Computed values

[r2SCAN with spin–orbit coupling] rhombohedral CdAl₄Sb₄S [R3m] (remark: The undoped crystal's own electrons and holes change the coefficient by 10 μV/K or more up to 10¹⁸ per cm³ at 900 K, and the second set's often at heavier doping and lower temperature too. Those values hang on the gap, and on giving electrons and holes the same relaxation time. r2SCAN usually makes a gap too narrow. HSE06 gives these bands a gap of 1.14 eV): undoped Seebeck coefficient (600 K) = -196 μV/K, undoped Seebeck coefficient (900 K) = -158 μV/K